First-principles data

crystal  symmetry  case  theory  remark  result
GeNb2O6  Cc, #9  As on the Ge site  DFT-HSE06  further charges may be stable  (1+/0) defect level above the top of the valence band 2.34 eV; (1+/0) defect level below the bottom of the conduction band 0.35 eV
Al2CaO4-II  -  vacancy on the O sublattice, 4e site (0.49, 0.66, 0.56)  r2SCAN with HSE06 band edges  further charges may be stable  (2+/0) defect level above the top of the valence band 3.82 eV; (2+/0) defect level below the bottom of the conduction band 2.44 eV
MgCdO2  Cm  In on Cd's site, site 2a at 0.51 0 0.51  DD-RSH-CAM  -  (1+/0) defect level above the top of the valence band 3.68 eV; (1+/0) defect level below the bottom of the conduction band 0.06 eV
AlHg2AgS4  I-42m, #121  La on the Hg site  DFT-HSE06  -  (1+/0) defect level above the top of the valence band 1.57 eV; (1+/0) defect level below the bottom of the conduction band 0.00 eV
ZrIn3Sc3Se8  R-3m, #166  Mg on the Sc site  DFT-HSE06  -  (0/1-) defect level above the top of the valence band 0.00 eV; (0/1-) defect level below the bottom of the conduction band 0.29 eV
AlF3  Cmcm, #63  O on the F site, on the 4c site with fractional coordinates (0, 0.03, 0.25)  r2SCAN with HSE06 band edges  -  (1+/0) defect level above the top of the valence band 1.77 eV; (1+/0) defect level below the bottom of the conduction band 8.48 eV; (0/1-) defect level above the top of the valence band 5.11 eV; (0/1-) defect level below the bottom of the conduction band 5.14 eV
AlCdSbTe  R3m, #160  vacancy on the Te sublattice  DD-RSH-CAM  further charges may be stable  (2+/0) defect level above the top of the valence band 0.60 eV; (2+/0) defect level below the bottom of the conduction band 1.37 eV; (0/2-) defect level above the top of the valence band 1.62 eV; (0/2-) defect level below the bottom of the conduction band 0.35 eV
half-Heusler PdYSb  -  Ge on the Sb site  r2SCAN with HSE06 band edges  -  (0/1-) defect level above the top of the valence band 0.01 eV; (0/1-) defect level below the bottom of the conduction band 0.42 eV
cubic K2CsSb  -  Te on the Sb site  DFT-HSE06  further charges may be stable  (1+/0) defect level above the top of the valence band 1.76 eV; (1+/0) defect level below the bottom of the conduction band 0.01 eV
C17H17ClN2O3  P-1, #2  vacancy on the O sublattice, Wyckoff 2i, at 0.36 0.1 0.65 in direct coordinates  DFT-HSE06  -  (0/1-) defect level above the top of the valence band 3.13 eV; (0/1-) defect level below the bottom of the conduction band 0.35 eV
chalcopyrite GaCuS2  -  Ga self-interstitial  DFT-HSE06  -  (1+/1-) defect level above the top of the valence band 1.73 eV; (1+/1-) defect level below the bottom of the conduction band 0.41 eV
thortveitite-type Y2Si2O7  -  Mg on the Y site  DD-RSH-CAM  further charges may be stable  (0/1-) defect level above the top of the valence band 2.49 eV; (0/1-) defect level below the bottom of the conduction band 6.15 eV